First-principles data

Formula	Space group	Case	Theory	Remark	Result
C$_{14}$H$_{13}$N$_{3}$O$_{3}$S	P2$_{1}$	-	r2SCAN+rVV10	-	energy above hull 204 meV/atom; cohesive energy 5.04 eV/atom; density 1.55 g/cm³
LaAgW$_{2}$O$_{8}$ (silver lanthanum tungstate)	P$\bar{1}$	-	r²SCAN	without LO-TO splitting	highest zone-center phonon 896 cm-1
Pd8SnSb2	C2/m	-	r²SCAN	-	interband ε2 (3 eV) 9.4; interband ε2 (5 eV) 6.4
Bi2Rh2O7	Fd-3m	-	SCAN	-	formation energy -1.10 eV/atom
RbV$_{2}$TeO$_{8}$	P$\bar{3}$	-	r²SCAN	-	nearest neighbours (V–O) 1.61 Å; nearest neighbours (Te–O) 1.99 Å; nearest neighbours (Rb–O) 3.14 Å
Pd$_{2}$Cu$_{5}$Au$_{2}$	C2/m	-	r²SCAN	-	formation energy -0.08 eV/atom
ThCo2Si2	I4/mmm	-	r2SCAN with spin–orbit coupling	-	spin magnetisation 0.21 T
Fe$_{4}$Al$_{3}$Si	P4/mmm	-	r²SCAN	-	elastic constant (C11) 333 GPa; elastic constant (C12) 74.4 GPa; elastic constant (C13) 116 GPa; elastic constant (C33) 228 GPa; elastic constant (C44) 128 GPa; elastic constant (C66) 106 GPa
In$_{2}$Ga$_{2}$SSe$_{3}$	Pm	-	rVV10	-	formation energy -0.54 eV/atom
YMn2Ge2	I4/mmm	(1 0 3) surface, terminated by Mn over Ge	r²SCAN	-	work function 3.92 eV
C$_{14}$H$_{14}$N$_{2}$NiO$_{5}$S$_{2}$	P$\bar{1}$	-	r2SCAN+rVV10	-	nearest neighbours (H–O) 0.98 Å; nearest neighbours (H–C) 1.08 Å; nearest neighbours (C–O) 1.25 Å; nearest neighbours (N–C) 1.34 Å; nearest neighbours (C–C) 1.38 Å; nearest neighbours (C–S) 1.74 Å
KTlSr$_{2}$Br$_{6}$	R3	-	r2SCAN+rVV10 shifted to the HSE06 gap	-	refractive index at long wavelengths 1.75; electronic permittivity 3.08; refractive index at 589 nm 1.79; birefringence at long wavelengths 0.022; birefringence at 589 nm 0.025; Abbe number 28
Nb$_{14}$MoPt	P4/mmm	-	r²SCAN	-	permittivity at 633 nm (ε1) -10; permittivity at 633 nm (ε2) 29
Si$_{2}$(CN$_{2}$)N$_{2}$	Aea2	Zr dopant on a C site	r2SCAN with HSE06 band edges	further charges may be stable	unpaired electrons (charge +2) 0.00; unpaired electrons (charge +1) 1; unpaired electrons (charge 0) 0.00
Na2Y(CO3)F3	Pbca	-	r²SCAN	-	energy above hull 0.0 meV/atom; cohesive energy 5.46 eV/atom; density 3.49 g/cm³
tetragonal MnFeZrGe2	I-4m2	at 6 GPa	GGA-PBEsol	-	volume 14.3 Å³/atom
LuScV$_{2}$O$_{8}$	I$\bar{4}$m2	-	HISS	-	bulk modulus 162 GPa
Cs$_{4}$MgBi$_{2}$	R$\bar{3}$m	-	r²SCAN	-	formation energy -0.51 eV/atom
SbAs3	R-3m	-	r2SCAN+rVV10	-	absorption of a small sphere in water (400 to 700 nm) 10 μm²/μm³; absorption of a small sphere in water (700 to 1350 nm) 3.9 μm²/μm³
In2Te2S	Cc	-	HSE	-	theoretical band gap 2.01 eV
CoNi$_{5}$	Cmmm	-	GGA-PBEsol	-	volume 10.4 Å³/atom
C$_{9}$H$_{18}$AgClN$_{6}$S$_{3}$	R3c	-	r2SCAN+rVV10	-	distance to the next valence band 0.19 eV
single-layer ZrS$_{3}$/TiSe$_{2}$ interface	-	-	r2SCAN+rVV10	-	unrelaxed work of separation 0.271 J/m²; spacing 3.353 Å; work function of the contact 5.495 eV; change of vacuum level on adding the sheet -0.102 eV
Ag$_{2}$ZnGeTe$_{4}$	I$\bar{4}$	-	r2SCAN+rVV10	-	highest mode slope 5.4 cm-1/GPa; highest mode Gruneisen parameter 1.22; least Gruneisen parameter of modes from 50 cm-1 -0.5; bulk modulus 49 GPa